First-principles data

r²SCAN+rVV10 with HSE06 band edges predicts that O on As's site in CdInAsS (R3m) has a (0/1+) defect level above the top of the valence band of 0.91 eV and a (0/1+) defect level below the bottom of the conduction band of 0.01 eV. HSE gives an Y atom occupying a Ba lattice site in AuLaBaTeSe₂ (Cmcm, orthorhombic) a (1-/1+) defect level above the top of the valence band of 1.38 eV and a (1-/1+) defect level below the bottom of the conduction band of 0.38 eV. HSE predicts that Mg on Ga's site in chalcopyrite InGaP2 (I-42d) has a (1-/0) defect level above the top of the valence band of 0.04 eV and a (1-/0) defect level below the bottom of the conduction band of 1.93 eV. HSE predicts that Co on Ti's site in β-Al2TiO5 (Cmcm) (remark: further charges may be stable) has a (1-/0) defect level above the top of the valence band of 1.36 eV and a (1-/0) defect level below the bottom of the conduction band of 3.39 eV.